Within rev-vdW-DF2, zinc perrhenate (space group P-3m1, No. 164) is found to have a unit cell volume (11 atoms) of 178.9 Å³ and a volume per atom of 16.26 Å³. ordered Ta$_{0.5}$Nb$_{1.5}$Se (space group P4mm, No. 99) was studied in HSE06+D3(BJ), where its volume of the conventional unit cell (6 atoms) equals 102.7 Å³ and its volume per atom equals 17.12 Å³. Within r²SCAN, Nb$_{5}$TiC$_{4}$ (space group C2/m, No. 12) is found to have a cell volume V (20 atoms) of 257.2 Å³. MgCN2 (space group R-3m) was studied in r²SCAN, where its volume of the conventional unit cell (hexagonal axes, Z = 3) equals 86.29 Å³. Within HSE06, Pb2SnZnSe4 (space group Pm) is found to have a unit cell volume (8 atoms) of 255.7 Å³. Within r²SCAN, Ba$_{2}$SrO$_{6}$ (space group C2/m, No. 12) is found to have a conventional cell volume of 282.4 Å³ and a number of formula units Z of 2. Within r²SCAN, GaAlO3 (space group R32) is found to have a unit cell volume (hexagonal axes, 30 atoms) of 272.0 Å³. Cr3Al2Ge (space group P-3m1) was studied in r²SCAN, where its volume of the unit cell equals 88.86 Å³, its number of formula units Z equals 1 and its volume per atom equals 14.81 Å³. Pt$_{4}$VS$_{3}$Se$_{7}$ (space group Cm, No. 8) was studied in rVV10, where its volume of the conventional unit cell equals 631.5 Å³ and its number of atoms in the cell equals 30. WRb$_{3}$O$_{4}$F (space group P6$_{3}$mc, No. 186) was studied in r²SCAN, where its unit-cell volume (Z = 2) equals 376.2 Å³. Zn$_{2}$CuTa$_{3}$ (space group P4/mmm, No. 123) was studied in HSE06, where its cell volume V equals 93.78 Å³ and its number of atoms in the cell equals 6. Within r2SCAN+U, Mo$_{3}$Ba$_{2}$O$_{10}$ (space group C2/m, No. 12) is found to have a cell volume (60 atoms) of 816.0 Å³ and a volume per atom of 13.60 Å³. Within PBEsol, AlIn$_{5}$As$_{6}$ (space group P3m1, No. 156) is found to have a cell volume (Z = 1) of 327.2 Å³ and a volume per atom of 27.27 Å³. Sn$_{3}$Fe$_{6}$Si$_{2}$Ge (space group P-6m2, No. 187) was studied in PET-OMat-S (machine-learned potential), where its conventional cell volume equals 188.2 Å³, its number of formula units Z equals 1 and its volume per atom equals 15.68 Å³. Within r²SCAN, Cu15Zn20FeS36 (space group P3m1) is found to have a unit-cell volume of 1336 Å³ and a number of atoms in the cell of 72. Sr2RuRh3 (space group R-3m) was studied in PBEsol, where its cell volume V (hexagonal axes) equals 333.4 Å³, its number of formula units Z equals 3 and its volume per atom equals 18.52 Å³. Cs$_{4}$AsH (space group Pmmm, No. 47) was studied in HSE06, where its unit cell volume (12 atoms) equals 768.6 Å³ and its volume per atom equals 64.05 Å³. CdHg3Te4 (space group Amm2) was studied in r2SCANh, where its volume of the conventional unit cell (16 atoms) equals 590.9 Å³. lithium thiogallate (space group Pmn2$_{1}$, No. 31) was studied in MACE-MPA-0+D3(BJ) (machine-learned potential), where its cell volume equals 157.3 Å³ and its number of formula units Z equals 2. Within r²SCAN, GaVO4 (space group I-4) is found to have a unit cell volume of 233.5 Å³ and a number of formula units Z of 2. Within r2SCANh, LaAsS$_{3}$ (space group P2$_{1}$/m, No. 11) is found to have a unit-cell volume (10 atoms) of 235.2 Å³ and a volume per atom of 23.52 Å³. CaSrF$_{4}$ (space group R-3m, No. 166) was studied in r²SCAN, where its unit cell volume (hexagonal axes) equals 266.0 Å³ and its number of formula units Z equals 3. trirutile cobalt tantalate was studied in PBE+U, where its cell volume (18 atoms) equals 211.9 Å³. Within r²SCAN, Co$_{3}$W$_{2}$Si (space group P6$_{3}$/mmc, No. 194) is found to have a cell volume V of 141.8 Å³, a number of atoms in the cell of 12 and a volume per atom of 11.82 Å³.